TlSe-type InGaSe2
functional: r2SCAN+rVV10
Pugh's ductility index (B/G): 1.46
longitudinal elastic wave velocity (v_l): 3.55 km s⁻¹
transverse sound velocity: 2.12 km s⁻¹
mean sound speed: 2.35 km s⁻¹
θ_Debye: 239 K
minimum lattice thermal conductivity: 0.51 W/mK

Fe2CuGe2 on 6H-SiC(0001)
functional: r2SCAN
interfacial energy: 1.91 J/m2

La2Rh4ZnGa3 [P-4m2]
functional: r2SCAN
calculated E_gap: 0.0 eV

silica/HfPb interface
functional: r2SCAN with HSE06 band edges
remark: a learned potential made the glass; doubtful
Schottky barrier to the valence band: 5.05 eV